First-principles data

LaInAlSn intermetallic (space group Pmmm, No. 47) by HSE06 (remark: doubtful: it includes the strain energy of another functional's geometry) → enthalpy of formation -0.5 eV per atom
cesium lithium iron oxide Cs2Li2FeO4 (space group P-1, No. 2) by r2SCAN+U → enthalpy of formation -1.7 eV per atom
cubic La2O3 (space group Ia-3, No. 206) by PET-OMATPES (a learned potential that was trained on r2SCAN), at its own relaxed structure and not DFT's → enthalpy of formation -3.7 eV per atom [lab value: La2O3 (hexagonal, P-3m1): formation enthalpy = -428.7 kcal/mol (298.15 K)]
Hg7InS6Cl5 (space group P-1) by r2SCAN+rVV10, corrected for spin-orbit coupling → enthalpy of formation -0.6 eV per atom
MnRh2Ir5 intermetallic (space group I4/mmm, No. 139) by r2SCAN → enthalpy of formation -0.1 eV per atom
Lu2NBi (space group P4/nmm) by r2SCAN → enthalpy of formation -1.4 eV per atom
AcCd2Zn2 intermetallic (space group I4/mmm, No. 139) by r2SCAN → enthalpy of formation -0.3 eV per atom
europium neptunium oxide EuNpO4 (space group C2/c, No. 15) by r2SCAN+U → enthalpy of formation -3.4 eV per atom